Simulation summary

r2SCAN+U run on iron(III) oxide (No. 141) finished: unit cell volume (80 atoms) = 900.0 Å³, volume per atom = 11.25 Å³
DFT-PBE run on NiCoS4 (nickel cobalt sulfide) (No. 14) finished: unit cell volume = 172.2 Å³, number of formula units Z = 2
SevenNet-0 (machine-learned potential) run on Ag2Cu2Pd intermetallic (No. 38) finished: unit cell volume (Z = 4) = 299.6 Å³, volume per atom = 14.98 Å³
DFT (r2SCAN) run on Au2CdSiS2Se2 (Fmm2) finished: unit cell volume = 752.0 Å³, number of formula units Z = 4
hybrid DFT (HSE06) run on CuIn2AsTe2 (No. 119) finished: unit cell volume (Z = 2) = 358.0 Å³
DFT-PBEsol run on InAlPSb (No. 160) finished: unit cell volume (hexagonal axes) = 650.6 Å³, number of formula units Z = 6
r2SCAN+rVV10 run on Mg2ZrBr6 (magnesium zirconium bromide) (No. 11) finished: unit cell volume (18 atoms) = 473.6 Å³, volume per atom = 26.31 Å³
DFT (r2SCAN) run on TiCo6As4 (titanium cobalt arsenide) (No. 187) finished: unit cell volume = 138.6 Å³, number of formula units Z = 1
DFT (r2SCAN) run on Pd9Pt2Ag intermetallic (No. 123) finished: unit cell volume (12 atoms) = 181.9 Å³
DFT (r2SCAN) run on La2Ni3As4 (lanthanum nickel arsenide) (No. 21) finished: unit cell volume = 335.9 Å³, number of atoms in the cell = 18
DFT-PBEsol run on ScNi2Si2 (scandium nickel silicide) (No. 139) finished: unit cell volume (Z = 2) = 135.6 Å³, volume per atom = 13.56 Å³
DFT (r2SCAN) run on Ga3AlP4 (gallium aluminum phosphide) (No. 215) finished: unit cell volume = 162.8 Å³, number of formula units Z = 1, volume per atom = 20.35 Å³